compound  symmetry  method  unit cell volume (Z = 2) [Å³]
AuCuSn8  C222  SevenNet-0 (machine-learned potential)  509.1